WLaCaLiO₆ in Pc by r2SCAN meta-GGA -> magnetic moment per formula unit 0.00 μB
Au₂RhFe in P4mm by r2SCAN meta-GGA -> magnetic moment per formula unit 4.14 μB